First-principles data

LaIr2SnSi (I4mm); r2SCAN meta-GGA; cell volume: 198.0 Å³; number of formula units Z: 2
CaCo2O4 (Cmcm); DFT-LDA; cell volume: 252.5 Å³; number of atoms in the cell: 28
CSi11 (No. 5); r2SCAN meta-GGA; cell volume: 434.1 Å³; number of formula units Z: 2; volume per atom: 18.09 Å³
Ag (No. 225); CHGNet 0.3.0 (machine-learned potential); cell volume (4 atoms): 71.94 Å³; volume per atom: 17.98 Å³
cesium potassium cobalt oxide (CsK2CoO2) (No. 139); r2SCAN meta-GGA; cell volume: 269.6 Å³; number of atoms in the cell: 12
SnPbGe2P2As2 (Cm); PET-MAD-S 1.6 (machine-learned potential); cell volume (32 atoms): 705.0 Å³
HfGe2N4 (No. 164); r2SCAN meta-GGA; cell volume (7 atoms): 84.91 Å³
barium lanthanum nickel arsenide (BaLaNi2As2) (No. 164); AM05; cell volume: 129.1 Å³; number of formula units Z: 1; volume per atom: 21.52 Å³